First-principles data

tetragonal Mn3Ge (101) surface, terminated by a half layer of Mn over Ge and, on the other side, terminated by a half layer of Mn over Mn and Mn; DFT-r2SCAN; average isotropic surface stress (positive = tensile): 0.0 N/m
Ca3GaSn12 in P4/mmm; DFT-r2SCAN; 3d-projected local density of states at the Fermi level per eV per calcium atom: 0.27; 4s-projected local density of states at the Fermi level per eV per gallium atom: 0.19; 4p-projected local density of states at the Fermi level per eV per gallium atom: 0.14; 5s-projected local density of states at the Fermi level per eV per tin atom: 0.053; 5p-projected local density of states at the Fermi level per eV per tin atom: 0.34
BaRh4S8 in C2/m, #12; DFT-r2SCAN; m*_DOS (electrons): 1.9 mₑ; electron effective density of states (Nc) at 300 K: 6.8e+19 cm⁻³; ΔE to next CB: 0.26 eV; hole effective mass: 2.1 mₑ; hole DOS mass mdh: 2.4 mₑ; valence-band effective DOS at 300 K: 9.1e+19 cm⁻³
SnO in Pmn2_1, #31, Sn_i, defect formation energy minimized over growth conditions; r2SCAN+rVV10 with HSE06 band edges (remark: further charges may be stable); formation energy with the Fermi level at midgap: 2.21 eV